Calculated properties

At the r2SCAN level, Ga4GeSb2Se (space group I-4, #82) shows a bulk modulus B of 56 GPa. In the lab, GeSe (Pnma) shows a cohesive energy of 642 kJ/mol (heats of formation). According to the RPA on formation and cohesion (on r²SCAN's orbitals), GeSe (space group Cmcm, #63) has an atomisation energy per atom within the random phase approximation (RPA) of 3.23 eV per atom. According to r²SCAN+rVV10, Rb2SeI2Cl4 (space group I4/m, #87) has a CBM effective mass of 0.37 m_e. At the HSE06 level, Ta_Ge in ordered GeSe0.75S0.25 (space group P-1, #2) (2i Wyckoff site with reduced coordinates (0.24, 0.62, 0.62)) shows a ZPL position for hole capture by a center of charge 0 of 0.75 eV, a structural relaxation energy after a defect of charge 0 captures a hole of 0.23 eV, a mean phonon energy ħω for hole capture at q = 0 of 17 meV, a crossing-point barrier for nonradiative multiphonon hole capture by the center in charge state 0 of 0.29 eV, an E_em (radiative h⁺ capture, initial charge 0) of 0.52 eV and a spectral width of the emission at T = 300 K (h⁺ capture, initial q = 0) of 0.26 eV. At the r2SCAN level, Nb14WPt (space group Cmmm, #65) shows an electronic DOS at the Fermi energy of 0.90 per eV per atom. At the r2SCAN level, LiV2B6 (space group P6/mmm, #191) shows a real part of the dielectric function at 633 nm of -7.9 and an imaginary permittivity ε″ at 633 nm of 26. According to r²SCAN+rVV10, Ca4Sb2N (space group I4/mmm, #139) has a ħω_p (intraband, unscreened) of 2.49 eV, a minimum unscreened ħω_p over polarizations of 2.09 eV, a lowest plasmon frequency of 1.53 eV, a width of the transparency window above the plasmon of 1.06 eV, a solar absorptance at zero transmittance of 68 % and a luminous transmittance of a 10 nm thick film of 91 %. According to r²SCAN+rVV10, NaTlUS3 (space group P2_1/m, #11) has a net magnetization of 0.3 μB/atom. According to r²SCAN+rVV10 with HSE06 band edges, Hg_Mg in ordered Mg0.5Hg0.5Te (space group I-42d, #122) (at the chemical potential limit most favorable to the defect) has a formation energy with the Fermi level at midgap of -0.01 eV. According to SOGGA, Y4Al2O (space group I4/mmm, #139) has a density of states within about 0.2 eV of the Fermi energy of 0.594 states/eV per atom. At the HSEsol level, Ag8Al7RhTe16 (space group I-4, #82) shows an average volume per atom of 30 Å³/atom. According to r²SCAN+U, Tl2FeVF6 (space group I4/mmm, #139) has a formation energy of -2.5 eV per atom. According to r²SCAN + SOC, HfSnS3 (space group Pnma, #62) (remark: The undoped crystal's own electrons and holes change the coefficient by 10 μV/K or more up to 10¹⁸ per cm³ at 900 K, and the second set's often at heavier doping and lower temperature too. Those values hang on the gap, and on giving electrons and holes the same relaxation time. r2SCAN usually makes a gap too narrow. HSE06 gives these bands a gap of 1.67 eV) has a σ_a/τ (undoped, 600 K) of 2.4e-05 ×10¹⁸ per Ω m s, a σ_a/τ (undoped, 900 K) of 0.0022 ×10¹⁸ per Ω m s, an intrinsic σ/τ along b at 600 K of 8.2e-05 ×10¹⁸ per Ω m s, an intrinsic σ/τ along b at 900 K of 0.0088 ×10¹⁸ per Ω m s, an intrinsic c-axis conductivity per unit relaxation time (σ_c/τ) at T = 600 K of 1.3e-05 ×10¹⁸ per Ω m s and an intrinsic c-axis conductivity per unit relaxation time (σ_c/τ) at T = 900 K of 0.0013 ×10¹⁸ per Ω m s. According to HSE06+D3(BJ), C10H10F6IN2P (space group C2/m, #12) (biaxially strained by -1.5% in the (100) plane) has a calculated smallest direct gap of 4.694 eV. At the HSE06 level, MgBePN3 (space group Cm, #8) shows a calculated E_gap of 5.3 eV. According to r2SCAN, Sr2La6Cu3TiO16 (space group Cmmm) has a CBM effective mass of 2.10 m_e. In the lab, ZnGeP2 (I-42d) shows an electronic permittivity of 10.07 (chalcopyrite). According to r²SCANh, chalcopyrite ZnGeP2 has a high-frequency dielectric constant of 9.77, a wavenumber of the lowest optical phonon at the Γ point of 103 1/cm and a highest zone-centre phonon wavenumber with the longitudinal-optical (LO) correction of 411 1/cm. According to r²SCAN with HSE06 band edges, V_O in monoclinic Dy2O3 (4i site at (0.03, 0, 0.66), under the growth conditions most favorable for the defect) has a formation energy with the Fermi level at midgap of -1.79 eV. According to r²SCAN with HSE06 band edges, Ga_Ag in chalcopyrite AgGaSe2 (space group I-42d, #122) (remark: further charges may be stable) has a trap level E_t − E_v (2+/+) of 0.97 eV, a trap depth E_c − E_t (2+/+) of 0.43 eV, a trap level E_t − E_v (+/0) of 1.09 eV and a trap depth E_c − E_t (+/0) of 0.31 eV. At the r2SCAN level, Hf2SnF11 (space group Ibam) shows a CBM effective mass of 9.30 m_e. At the r2SCAN level, Mg5Au2Bi2 (space group Cmce) shows an Au 5d projected DOS at the Fermi level (states/eV per Au atom) of 0.029, a Bi 6s projected DOS at the Fermi level (states/eV per Bi atom) of 0.015 and a Bi 6p projected DOS at the Fermi level (states/eV per Bi atom) of 0.53. According to r²SCAN+rVV10, amorphous In–Si–Te (12 at.% In, 37 at.% Si and 51 at.% Te) (remark: a learned potential made the glass) has a mass density of 4.584 g/cc, a modulus of elasticity of 27.984 GPa, an average coordination number Z of 2.990, an average bond length of 2.583 Å and a ΔE_form of -0.041 eV per atom. At the r2SCAN level, NaLiSnO3 (space group C2/m, #12) shows a nearest-neighbour bond length d(Sn–O) of 2.07 Å, a nearest-neighbour bond length d(Li–O) of 2.09 Å and a nearest-neighbour bond length d(Na–O) of 2.35 Å. According to r²SCAN+rVV10, from the optical spectrum, Pd21Ge8 (space group I41/a) has an ω_p,intra of 2.24 eV.